DFT results

cubic perovskite BaZrO3, neutral O interstitial (O(i)), 40-atom cell / hybrid DFT (HSE06) / calculated widest gap near the Fermi level: 4.474 eV / calculated gap between filled and empty levels: 4.474 eV [experimental value: undoped BaZrO3 (cubic perovskite, Pm-3m): band gap 5.3 eV]
ilmenite CdSnO3, Al dopant on a Cd site (Al(Cd)), 1 in 8 / hybrid DFT (HSE06) / calculated widest gap near the Fermi level: 2.522 eV / calculated gap between filled and empty levels: 0.000 eV [experimental value: undoped CdSnO3 (ilmenite, R-3): band gap 3.07 eV]